Compound; Space group; System; Method; Distance from palladium to the furthest atom in its first coordination sphere [Å]; out-of-plane strain ε_⊥ for the (100) orientation [%]
Pd2B; Pnnm; (100)-plane biaxial strain: -3.6%; DFT (r2SCAN); 2.136; 5.248